DFT results

rhombohedral Al7P4As3 (space group R3, no. 146)
functional: GGA-PBEsol
static k value: 11.0

β-silicon nitride, Br_i migration, q=-1
functional: RPA+ on HSE06's orbitals
remark: In this method r2SCAN's two structures are level within 0.03 eV, so they probably aren't its own minimum and saddle, and its own barrier may be higher; this method missed its lab check
migration barrier along [0 0 1]: 0.01 eV